Formula & Symmetry & Method & Result \\
\hline
Li3Pd2Sn & Fddd & r2SCAN meta-GGA & ρλ along the worst axis 20.9 ×10⁻¹⁶ Ω m² \\
La8Sn2Ge & C2/m & r2SCAN meta-GGA & ρλ along the worst axis 34.2 ×10⁻¹⁶ Ω m²; current spin polarization 6 % \\
Y2Ru3Ge & R-3m & r2SCAN meta-GGA & ρλ along the worst axis 14.5 ×10⁻¹⁶ Ω m²; current spin polarization 10 % \\
CaCrNb2N4 & Cmcm & r2SCAN meta-GGA & ρλ along the worst axis 160 ×10⁻¹⁶ Ω m² \\
CaZrBi & I4/mmm & r²SCAN+rVV10 & ρλ along the worst axis 72.6 ×10⁻¹⁶ Ω m² \\
LaPt & Pnma & r2SCAN meta-GGA & ρλ along the worst axis 25.0 ×10⁻¹⁶ Ω m² \\
ScCo2RuB & P4/mmm & r2SCAN meta-GGA & ρλ along the worst axis 25.1 ×10⁻¹⁶ Ω m²; current spin polarization -13 % \\
Y2Mn3FeGe4 & P-4m2 & r2SCAN meta-GGA & ρλ along the worst axis 49.4 ×10⁻¹⁶ Ω m²; current spin polarization 22 % \\